{"compound": "ZrSi5C3Ge3", "space_group": "P3m1", "method": "PET-OMat-S (machine-learned potential)", "unit-cell volume [Å³]": 181.7, "number of formula units Z": 1}